First-principles data

At the PBEsol+DMFT level, orthorhombic TaNiGa (space group Cmcm, orthorhombic) shows a largest persistent d-electron local moment in the paramagnet of 0.050 Bohr magnetons, a largest equal-time local magnetic moment of any d shell of 1.008 Bohr magnetons and a m*/m_band of 1.130.